According to r²SCAN+rVV10, TaN (10-10) [P-62m] on top of orthorhombic CaZrO3 (001), lattice match 2 has a minimum interfacial distance of 1.92 Å.